DFT results

Crystal, Symmetry, Method, Remark, Net moment per formula unit [μB]
In1 La1 N5 Sc3, "Cm, monoclinic", r2SCAN, -, 0.00
corundum-type vanadium trioxide, "R-3c, rhombohedral", PBE, other calculations of this phase find no net moment, 2.25
Ag4 Pt1 Se3, "P-3, trigonal", r2SCAN+rVV10, -, 0.00
cobalt pyroborate, "P-1, triclinic", r2SCAN+U+rVV10, -, 0.00
Co6IrPd, P-6m2, r2SCAN, -, 12.31
TiCo4Ge3, I4/mmm, SOGGA, another spin order may be lower, 2.58
Al1 O2 Pt1, "R-3m, rhombohedral", r2SCAN, -, 0.00
LiMgNiFeO4, I-4m2, r2SCAN+U, -, 0.00
trizinc tellurate, "C2/c, monoclinic", r2SCAN, -, 0.00
Co1 Mn1 Ni6, "P4/mmm, tetragonal", optB86b-vdW, -, 8.82
In1 Pd2 Pr1, "Fm-3m, cubic", PBEsol+SOC, other calculations of this phase find no net moment, 2.02
Ag1 Ba1 Sn3, "I4mm, tetragonal", r2SCAN+rVV10, -, 0.00
Al2 As2 Cs2 O7, "Imm2, orthorhombic", r2SCAN+rVV10, -, 0.00
Sr2HfGeO6, I4/m, r2SCAN, -, 0.00
ThHfN2, I41/amd, r2SCAN, -, 0.00
YTeCl, Pmmn, r2SCAN+rVV10, -, 0.00